{"formula": "rhombohedral Rb₆OBr₄", "sg": "No. 167", "xc": "r2SCAN+rVV10", "mean Bader charge on rubidium atoms [e]": 0.81, "mean Bader charge on oxygen atoms [e]": -1.49, "mean Bader charge on bromine atoms [e]": -0.84}
{"formula": "LaScC", "sg": "Pmmn", "xc": "DFT (r2SCAN)", "remark": "doubtful", "orientationally averaged unscreened plasma frequency [eV]": 1.831}
{"formula": "monoclinic SnCd₄GeO₈", "sg": "No. 12", "xc": "DFT (r2SCAN)", "remark": "doubtful", "hole effective mass (harmonic mean over directions) [m₀]": 1.587}
{"formula": "tetragonal Al₄Fe₅Si", "sg": "No. 123", "xc": "DFT (r2SCAN)", "magnetic moment [μB/atom]": 0.00}